Simulation summary

Compound & Space group & Method & Result \\
\hline
hexagonal Ti₃GeN₂ & P6₃/mmc & r²SCAN & ωp 3.60 eV; root-mean-square Fermi velocity 3.68 ×10⁵ m/s; λ × ρ0 14.9 ×10⁻¹⁶ Ω m²; min. plasma freq. 3.44 eV; maximum Drude plasma frequency 3.67 eV; best-axis ρλ 13.9 ×10⁻¹⁶ Ω m² \\
La6GeAs3S2 & C2/m & r²SCAN+rVV10 & ωp 2.60 eV; root-mean-square Fermi velocity 5.62 ×10⁵ m/s; λ × ρ0 42.7 ×10⁻¹⁶ Ω m²; min. plasma freq. 2.30 eV; maximum Drude plasma frequency 2.82 eV; best-axis ρλ 36.6 ×10⁻¹⁶ Ω m² \\
tetragonal SnPt₆Cr & P4/mmm & r²SCAN & ωp 4.03 eV; root-mean-square Fermi velocity 2.94 ×10⁵ m/s; λ × ρ0 10.6 ×10⁻¹⁶ Ω m²; min. plasma freq. 3.92 eV; maximum Drude plasma frequency 4.08 eV; best-axis ρλ 10.2 ×10⁻¹⁶ Ω m² \\
monoclinic Ga₂CuSc₈ & C2/m & r²SCAN & ωp 1.26 eV; root-mean-square Fermi velocity 1.45 ×10⁵ m/s; λ × ρ0 49.2 ×10⁻¹⁶ Ω m²; min. plasma freq. 1.00 eV; maximum Drude plasma frequency 1.51 eV; best-axis ρλ 32.5 ×10⁻¹⁶ Ω m² \\
CaPt2Au4 & I4/mmm & r²SCAN & ωp 4.59 eV; root-mean-square Fermi velocity 6.12 ×10⁵ m/s; λ × ρ0 15.4 ×10⁻¹⁶ Ω m²; min. plasma freq. 3.51 eV; maximum Drude plasma frequency 5.04 eV; best-axis ρλ 13.1 ×10⁻¹⁶ Ω m² \\
orthorhombic Ga₈Cu₃Ni₂ & Cmmm & r²SCAN & ωp 7.19 eV; root-mean-square Fermi velocity 10.3 ×10⁵ m/s; λ × ρ0 9.99 ×10⁻¹⁶ Ω m²; min. plasma freq. 6.91 eV; maximum Drude plasma frequency 7.52 eV; best-axis ρλ 9.23 ×10⁻¹⁶ Ω m² \\
BaRhAl2 & Pnma & r²SCAN & ωp 1.91 eV; root-mean-square Fermi velocity 2.13 ×10⁵ m/s; λ × ρ0 31.4 ×10⁻¹⁶ Ω m²; min. plasma freq. 1.88 eV; maximum Drude plasma frequency 1.96 eV; best-axis ρλ 30.7 ×10⁻¹⁶ Ω m² \\
tetragonal In₅Y₄Ba & P4/mmm & r²SCAN & ωp 3.37 eV; root-mean-square Fermi velocity 4.61 ×10⁵ m/s; λ × ρ0 23.3 ×10⁻¹⁶ Ω m²; min. plasma freq. 1.99 eV; maximum Drude plasma frequency 3.88 eV; best-axis ρλ 17.4 ×10⁻¹⁶ Ω m² \\
Ca6RhAg5 & Cmmm & r²SCAN & ωp 5.02 eV; root-mean-square Fermi velocity 6.02 ×10⁵ m/s; λ × ρ0 13.2 ×10⁻¹⁶ Ω m²; min. plasma freq. 4.93 eV; maximum Drude plasma frequency 5.13 eV; best-axis ρλ 13.0 ×10⁻¹⁶ Ω m² \\
tetragonal Al₈Fe₄Ca & I4/mmm & r²SCAN & ωp 3.96 eV; root-mean-square Fermi velocity 4.38 ×10⁵ m/s; λ × ρ0 15.9 ×10⁻¹⁶ Ω m²; min. plasma freq. 3.15 eV; maximum Drude plasma frequency 4.31 eV; best-axis ρλ 13.7 ×10⁻¹⁶ Ω m² \\
trigonal Zn₃CuPd₂ & P-3m1 & r²SCAN & ωp 7.14 eV; root-mean-square Fermi velocity 9.38 ×10⁵ m/s; λ × ρ0 9.65 ×10⁻¹⁶ Ω m²; min. plasma freq. 6.55 eV; maximum Drude plasma frequency 7.41 eV; best-axis ρλ 9.07 ×10⁻¹⁶ Ω m² \\
rhombohedral CuCa₂Si & R3m & r²SCAN+rVV10 & ωp 3.51 eV; root-mean-square Fermi velocity 4.15 ×10⁵ m/s; λ × ρ0 19.5 ×10⁻¹⁶ Ω m²; min. plasma freq. 2.09 eV; maximum Drude plasma frequency 4.04 eV; best-axis ρλ 15.9 ×10⁻¹⁶ Ω m² \\
orthorhombic Sn₂ZnMg₂Y & Pmc2₁ & r²SCAN & ωp 3.23 eV; root-mean-square Fermi velocity 5.09 ×10⁵ m/s; λ × ρ0 26.0 ×10⁻¹⁶ Ω m²; min. plasma freq. 2.63 eV; maximum Drude plasma frequency 3.72 eV; best-axis ρλ 19.2 ×10⁻¹⁶ Ω m² \\
tetragonal Zn₃Ca₅ & I4/mcm & r²SCAN & ωp 2.86 eV; root-mean-square Fermi velocity 3.10 ×10⁵ m/s; λ × ρ0 20.7 ×10⁻¹⁶ Ω m²; min. plasma freq. 2.66 eV; maximum Drude plasma frequency 2.96 eV; best-axis ρλ 19.2 ×10⁻¹⁶ Ω m² \\
rhombohedral Sn₃BaAs₃ & R-3 & r²SCAN+rVV10 & ωp 1.81 eV; root-mean-square Fermi velocity 5.37 ×10⁵ m/s; λ × ρ0 84.5 ×10⁻¹⁶ Ω m²; min. plasma freq. 0.67 eV; maximum Drude plasma frequency 2.17 eV; best-axis ρλ 59.8 ×10⁻¹⁶ Ω m² \\
hexagonal Zn₂YBaGe₂ & P6₃/mmc & r²SCAN & ωp 2.85 eV; root-mean-square Fermi velocity 4.47 ×10⁵ m/s; λ × ρ0 28.9 ×10⁻¹⁶ Ω m²; min. plasma freq. 1.60 eV; maximum Drude plasma frequency 3.30 eV; best-axis ρλ 22.0 ×10⁻¹⁶ Ω m² \\
orthorhombic ReCe₃N₆ & Cmc2₁ & r²SCAN & ωp 0.27 eV; root-mean-square Fermi velocity 0.26 ×10⁵ m/s; λ × ρ0 198 ×10⁻¹⁶ Ω m²; min. plasma freq. 0.19 eV; maximum Drude plasma frequency 0.36 eV; best-axis ρλ 107 ×10⁻¹⁶ Ω m² \\
tetragonal BiRuV & P4/nmm & r²SCAN+rVV10 & ωp 3.43 eV; root-mean-square Fermi velocity 3.81 ×10⁵ m/s; λ × ρ0 16.6 ×10⁻¹⁶ Ω m²; min. plasma freq. 2.08 eV; maximum Drude plasma frequency 3.94 eV; best-axis ρλ 12.6 ×10⁻¹⁶ Ω m² \\
tetragonal Au₄Ag₂Ba & I4/mmm & r²SCAN & ωp 4.67 eV; root-mean-square Fermi velocity 7.14 ×10⁵ m/s; λ × ρ0 17.5 ×10⁻¹⁶ Ω m²; min. plasma freq. 3.71 eV; maximum Drude plasma frequency 5.08 eV; best-axis ρλ 15.6 ×10⁻¹⁶ Ω m² \\
Fe3Al4 & I4/mmm & r²SCAN & ωp 3.53 eV; root-mean-square Fermi velocity 4.07 ×10⁵ m/s; λ × ρ0 17.0 ×10⁻¹⁶ Ω m²; min. plasma freq. 3.33 eV; maximum Drude plasma frequency 3.63 eV; best-axis ρλ 15.7 ×10⁻¹⁶ Ω m² \\
tetragonal Al₂PdNi & P4/mmm & r²SCAN & ωp 7.41 eV; root-mean-square Fermi velocity 8.79 ×10⁵ m/s; λ × ρ0 8.03 ×10⁻¹⁶ Ω m²; min. plasma freq. 7.37 eV; maximum Drude plasma frequency 7.43 eV; best-axis ρλ 7.86 ×10⁻¹⁶ Ω m² \\
tetragonal CoFeZr₂ & P4/mmm & r²SCAN & ωp 4.86 eV; root-mean-square Fermi velocity 5.47 ×10⁵ m/s; λ × ρ0 11.9 ×10⁻¹⁶ Ω m²; min. plasma freq. 4.72 eV; maximum Drude plasma frequency 4.94 eV; best-axis ρλ 11.4 ×10⁻¹⁶ Ω m² \\
tetragonal Fe₄MnHf₅ & P4/mmm & r²SCAN & ωp 3.25 eV; root-mean-square Fermi velocity 3.35 ×10⁵ m/s; λ × ρ0 17.7 ×10⁻¹⁶ Ω m²; min. plasma freq. 1.69 eV; maximum Drude plasma frequency 3.80 eV; best-axis ρλ 13.1 ×10⁻¹⁶ Ω m² \\
cubic Al₂NiTi₃O & Fd-3m & r²SCAN & ωp 1.77 eV; root-mean-square Fermi velocity 1.72 ×10⁵ m/s; λ × ρ0 28.9 ×10⁻¹⁶ Ω m² \\